Calculations on Ti<sub>2</sub>RuO<sub>5</sub> in P2<sub>1</sub>/c, #14 with r²SCAN+U yield a total magnetic moment of 0.00 μB per formula unit. Calculations on Ag2US3 in C2/m with r2SCAN meta-GGA yield a net moment per formula unit of 2.00 μB. Calculations on LiMnAs in P4/nmm with r²SCAN+rVV10 yield a total spin moment per formula unit of 0.00 μB. With rev-vdW-DF2, we obtain for GaS<sub>2</sub> in R3m, #160 (remark: the magnetic order is undecided) a net magnetic moment of 0.38 μB/formula unit. With r²SCAN+rVV10, we obtain for Li<sub>2</sub>AgSb in F-43m, #216 a total magnetic moment of 0.00 μB per formula unit. Calculations on CaVO2 in R-3m with HSE06 hybrid DFT (remark: not the ground state) yield a net moment per formula unit of 3.0 μB. Calculations on TlInI<sub>2</sub> in Amm2, #38 with HSE06+D3 yield a net magnetic moment of 0.00 μB per formula unit. With r²SCAN+rVV10, we obtain for RbScO<sub>2</sub> in P6<sub>3</sub>/mmc, #194 a total magnetic moment of 0.00 μB per formula unit. With DFT (PBEsol), we obtain for Ni3Sb2Te2 in Cm a magnetic moment of 0.00 μB/formula unit. Calculations on MnCrF6 in I4/mmm with r2SCAN meta-GGA yield a net magnetisation per formula unit of 0.00 Bohr magnetons. With r2SCAN meta-GGA, we obtain for Ca<sub>2</sub>FePdO<sub>6</sub> in P2<sub>1</sub>/c, #14 a net magnetic moment of 0.00 μB/formula unit. With r²SCAN+rVV10, we obtain for YCuNiS<sub>4</sub> in Pm, #6 a net magnetic moment of 0.00 μB per formula unit. With AM05, we obtain for Ta<sub>4</sub>RuFe<sub>3</sub> in P4/mmm, #123 a magnetic moment of 3.36 μB/formula unit. With HSE06 hybrid DFT, we obtain for MnFe<sub>2</sub>Ni in P3m1, #156 (remark: another spin order may be lower) a total magnetic moment per formula unit of 10.75 μB. Calculations on RaInO<sub>3</sub> in Pm-3m, #221 with r2SCAN meta-GGA yield a magnetic moment of 1.0 μB per formula unit. Calculations on CaIrSb in F-43m, #216 with r2SCAN meta-GGA yield a total spin moment per formula unit of 0.00 μB.